DFT-LDA gives Ga₃Sn₄Sb₃O₂₀ [Cmm2, #35] a total spin moment per formula unit of 0.00 μB.
r²SCAN gives SrHg4F12 [Im-3] a total spin moment per formula unit of 0.52 μB.
DFT-LDA gives KUCuS₃ (potassium uranium copper sulfide) [Cmcm, #63] a total spin moment per formula unit of 2.00 μB.
r²SCAN+rVV10 predicts that Au₄Bi₂S (gold bismuth sulfide) [P2₁/m, #11] has a total spin moment per formula unit of 0.00 μB.
PBE0 predicts that BeTi8Sn7F48 [Fm-3m] has a total spin moment per formula unit of 0.00 μB.
r²SCAN+rVV10 predicts that YAl₄N₅ (yttrium aluminum nitride) [Pca2₁, #29] has a total spin moment per formula unit of 0.00 μB.
r²SCAN+rVV10 gives Ge₂TaSe₄ [P3m1, #156] a total spin moment per formula unit of 0.00 μB.
GGA-PBEsol predicts that MnFeAl intermetallic [I4mm, #107] has a total spin moment per formula unit of 0.18 μB.